Simulation summary

Calculations on neutral V<sub>As</sub> (site 3 of 3) in In<sub>3</sub>Ga<sub>3</sub>N<sub>2</sub>As<sub>4</sub> (No. 8) (36-atom cell, from the pure elements) with GGA-PBEsol yield a formation energy of 2.58 eV.

With HSE, we obtain for neutral V<sub>Pd</sub> (site 4 of 5) in ZrPd<sub>14</sub>Bi (No. 123) (32-atom cell, from the pure elements) (remark: doubtful: it includes the strain energy of another functional's geometry) a formation energy of 1.01 eV.

With r²SCAN, we obtain for a neutral Al vacancy in GaAl2As3 (Cc) (site 4a at 0.0 0.25 0.5, Al-rich) a formation energy of 4.48 eV.

With SOGGA, we obtain for a neutral S vacancy (site 5 of 6) in TiSn3S6Te2 (P3m1) (36-atom cell, from the pure elements) (remark: doubtful: it includes the strain energy of another functional's geometry) a formation energy of 1.47 eV.

Calculations on a neutral Sb vacancy in Ti4SbN2S (P-6m2) (32-atom cell, from the pure elements) with HSE (remark: doubtful: it includes the strain energy of another functional's geometry) yield a formation energy of 1.55 eV.

With r²SCAN, we obtain for neutral V<sub>O</sub> in TiGeO<sub>4</sub> (No. 65) (O-rich) a formation energy of 4.51 eV.

Calculations on a neutral As vacancy in BaMnAsF (P4/nmm) (As-rich) with r²SCAN yield a formation energy of 3.86 eV.

Calculations on neutral Mg<sub>Zn</sub> (site 2 of 4) in Mg<sub>3</sub>ScZn<sub>8</sub> (No. 156) (36-atom cell, from the pure elements) with r²SCAN yield a formation energy of 0.67 eV.

With r²SCAN, we obtain for neutral Li<sub>i</sub> in Ag<sub>2</sub>CuInS<sub>4</sub> (No. 82) (32-atom cell, from the pure elements) a formation energy of -2.19 eV.

With r²SCAN+SOC, we obtain for neutral C<sub>i</sub> in YSc<sub>3</sub>C<sub>2</sub>S<sub>2</sub> (No. 156) (32-atom cell, from the pure elements) (remark: doubtful: it includes the strain energy of another functional's geometry) a formation energy of 1.27 eV.

Calculations on neutral V<sub>Ga</sub> (site 5 of 7) in Ga<sub>7</sub>P<sub>3</sub>As<sub>4</sub> (No. 160) (42-atom cell, from the pure elements) with r²SCAN+D4 (remark: doubtful: it includes the strain energy of another functional's geometry) yield a formation energy of 4.82 eV.

Calculations on neutral V<sub>Ba</sub> in BaCaAu<sub>2</sub>Sb<sub>2</sub> (No. 164) (24-atom cell, from the pure elements) with r²SCAN yield a formation energy of 3.83 eV.

With MACE-MPA-0 (machine-learned potential), we obtain for neutral Mn<sub>Mg</sub> (next to 12 Mg) in Mg<sub>14</sub>MnGa (No. 187) (48-atom cell, from the pure elements) a formation energy of 0.46 eV.

Calculations on neutral V<sub>B</sub> in SrIr<sub>2</sub>B<sub>2</sub> (No. 70) (30-atom cell, from the pure elements) with HSE (remark: doubtful: it includes the strain energy of another functional's geometry) yield a formation energy of 2.74 eV.

Calculations on neutral V<sub>La</sub> in La<sub>2</sub>Au<sub>2</sub>Al (No. 127) (30-atom cell, from the pure elements) with HSE (remark: doubtful: it includes the strain energy of another functional's geometry) yield a formation energy of 2.93 eV.

Calculations on neutral V<sub>S</sub> in ZrSiS (No. 129) (S-rich) with r²SCAN yield a formation energy of 3.81 eV.

With r²SCAN, we obtain for neutral Si<sub>Hf</sub> (site 3 of 4) in HfSiC<sub>2</sub> (No. 156) (48-atom cell, from the pure elements) a formation energy of 0.72 eV.

With r²SCAN+SOC, we obtain for neutral Hf<sub>i</sub> in HfPtGa<sub>6</sub> (No. 166) (32-atom cell, from the pure elements) (remark: doubtful: it includes the strain energy of another functional's geometry) a formation energy of -0.17 eV.

Calculations on a neutral Mn vacancy in VMoMnFeAl (R3m) (35-atom cell, from the pure elements) with PET-OMat-S (machine-learned potential) yield a formation energy of 1.78 eV.

With r²SCAN+rVV10, we obtain for a neutral Se vacancy in Co3Se4O10Cl2 (C2/m) (38-atom cell, from the pure elements) (remark: doubtful: it includes the strain energy of another functional's geometry) a formation energy of 3.77 eV.

Calculations on neutral V<sub>Sc</sub> (13-fold site) in Sc<sub>3</sub>Ge<sub>2</sub> (No. 148) (30-atom cell, Sc-rich) with r²SCAN yield a formation energy of 2.33 eV.

With r²SCAN+U, we obtain for neutral V<sub>Cr</sub> in tetragonal SrCrO<sub>3</sub> (Cr-rich) (remark: Another defect let the crystal relax to a form that is 9 meV per atom lower, so the crystal may be unstable, though in a metal so small a gain may come from the sampling of k-points) a formation energy of 6.70 eV.

With HSE06+D3(BJ), we obtain for neutral Bi<sub>In</sub> (site 3 of 3) in BiIn<sub>3</sub>Sb<sub>2</sub>Te<sub>9</sub> (No. 1) (30-atom cell, from the pure elements) (remark: doubtful: it includes the strain energy of another functional's geometry) a formation energy of 0.20 eV.

With MACE-MPA-0 (machine-learned potential), we obtain for neutral Rh<sub>Mg</sub> (next to 3 Cu) in Ba<sub>4</sub>Mg<sub>2</sub>RhCu (No. 187) (32-atom cell, from the pure elements) a formation energy of -0.84 eV.